Calculated properties

## CaF8Pd2 [C2/m, No. 12]
r2SCAN results
heat of formation: -2.2 eV per atom

## Cu2Br3F [C2/m]
r²SCAN+rVV10 results
heat of formation: -0.7 eV per atom

## Ba2GdTaO6 (barium gadolinium tantalate) [C2/m, No. 12]
r2SCAN results
heat of formation: -3.4 eV per atom

## BaCu3Rh2 [Cmcm, No. 63]
r2SCAN results
heat of formation: -0.1 eV per atom

## NbON [C2/m]
r2SCAN results
heat of formation: -1.9 eV per atom

## Nb7Si [I4/mmm, No. 139]
r2SCAN results
heat of formation: -0.1 eV per atom

## Au2BaP6Si4Sr [Pm, No. 6]
HSE06 results
heat of formation: -0.5 eV per atom

## Al2Cu3Ni3 [P3m1, No. 156]
r2SCAN results
heat of formation: -0.1 eV per atom

## V3MoO6 [R3]
HSE06 results
heat of formation: -2.5 eV per atom

## Br10N5P5 [P-1, No. 2]
r²SCAN+rVV10 results
heat of formation: -0.4 eV per atom

## NiTeO3 (nickel tellurite) [R-3, No. 148]
r²SCAN+rVV10 results
heat of formation: -1.2 eV per atom

## Ca5Hg5LiSn [Imm2, No. 44]
HSE06 results
heat of formation: -0.5 eV per atom

## YSc2Ag2 [Cmcm]
r2SCAN results
heat of formation: -0.2 eV per atom

## Li4Ho3YS8 [R-3m]
r2SCAN results
heat of formation: -2.1 eV per atom

## AsBrHg3S4 [P63mc, No. 186]
PBE results
heat of formation: -0.2 eV per atom

## C3Hf2NTi2 [R3m, No. 160]
r2SCAN results
heat of formation: -1.3 eV per atom